Simulation summary

crystal & symmetry & functional & result \\
\hline
triclinic AuTiF$_6$ & #2 & r2SCAN+U+rVV10 shifted to the HSE06 gap & real part of the refractive index at 589 nm with the electric field 54° off the b axis 1.69; principal refractive index at 589 nm (axis inclined 25° to c) 1.84; index of refraction at 589 nm along a principal axis tilted 28° from a 1.86 \\
m-LaVO$_4$ & - & r2SCAN shifted to the HSE06 gap & n$_b$(589 nm) 2.07; n(589 nm, E ⊥ ab) 2.08; refractive index n$_a$ at 589 nm 2.19 \\
monoclinic BiSe$_2$ & #12 & r2SCAN+rVV10 shifted to the HSE06 gap & principal refractive index at 589 nm (axis inclined 8° to c) 3.98; n$_b$(589 nm) 4.76; refractive index (589 nm, nearly ⊥ bc plane) 5.06 \\
tetragonal Cs$_2$PdBr$_2$F$_4$ & #139 & r2SCAN+rVV10 shifted to the HSE06 gap & index of refraction at 589 nm for light polarized perpendicular to the c-axis 1.86; refractive index n$_c$ at 589 nm 7.99 \\
trigonal NaLiReCl$_6$ & #163 & r2SCAN shifted to the HSE06 gap & index of refraction at 589 nm for light polarized perpendicular to the c-axis 1.92; refractive index n$_c$ at 589 nm 1.90 \\
monoclinic Rb$_2$TbTmTe$_4$ & #10 & r2SCAN+rVV10 shifted to the HSE06 gap & n(589 nm, E ⊥ ab) 2.58; refractive index n$_a$ at 589 nm 2.85; n$_b$(589 nm) 2.85 \\
triclinic TlRuBrCl$_6$ & #1 & r2SCAN+rVV10 shifted to the HSE06 gap & RI (λ = 589 nm, close to the ac-plane normal) 2.05; principal refractive index at 589 nm (axis inclined 31° to c) 2.11; index of refraction at 589 nm along a principal axis tilted 8° from a 2.74 \\
CsBe2(BO3)F2 & R32 & r2SCAN shifted to the HSE06 gap & index of refraction at 589 nm for light polarized perpendicular to the c-axis 1.52; refractive index n$_c$ at 589 nm 1.48 \\
CsSrInBr6 & P312 & r2SCAN+rVV10 shifted to the HSE06 gap & index of refraction at 589 nm for light polarized perpendicular to the c-axis 1.76; refractive index n$_c$ at 589 nm 1.74 \\
rhombohedral Mg$_2$Co$_3$CrS$_8$ & #166 & r2SCAN shifted to the HSE06 gap & index of refraction at 589 nm for light polarized perpendicular to the c-axis 3.30; refractive index n$_c$ at 589 nm 3.19 \\
orthorhombic MgZnV$_4$O$_{10}$ & #38 & r2SCAN+U shifted to the HSE06 gap & refractive index n$_a$ at 589 nm 1.95; n$_b$(589 nm) 1.90; refractive index n$_c$ at 589 nm 2.12 \\
triclinic C$_{34}$H$_{22}$F$_4$ & #2 & r2SCAN+rVV10 shifted to the HSE06 gap & real part of the refractive index at 589 nm with the electric field 4° off the b axis 1.71; index of refraction at 589 nm along a principal axis tilted 45° from a 1.99; principal refractive index at 589 nm (axis inclined 38° to c) 2.31 \\
monoclinic Zn$_2$Sn$_2$As$_3$P & #5 & r2SCAN+rVV10 shifted to the HSE06 gap & principal refractive index at 589 nm (axis inclined 50° to c) 4.07; n$_b$(589 nm) 4.14; index of refraction at 589 nm along a principal axis tilted 24° from a 4.20 \\
hexagonal Cs$_3$Al$_2$F$_9$ & #194 & r2SCAN shifted to the HSE06 gap & index of refraction at 589 nm for light polarized perpendicular to the c-axis 1.47; refractive index n$_c$ at 589 nm 1.46 \\
Tl2NpPu2S6 & C2/m & r2SCAN+rVV10 shifted to the HSE06 gap & refractive index (589 nm, nearly ⊥ ab plane) 2.49; n$_b$(589 nm) 3.75; index of refraction at 589 nm along a principal axis tilted 4° from a 3.53 \\
orthorhombic RbNa$_2$NpO$_5$ & #71 & r2SCAN shifted to the HSE06 gap+SOC & refractive index n$_a$ at 589 nm 1.92; n$_b$(589 nm) 1.93; refractive index n$_c$ at 589 nm 1.94 \\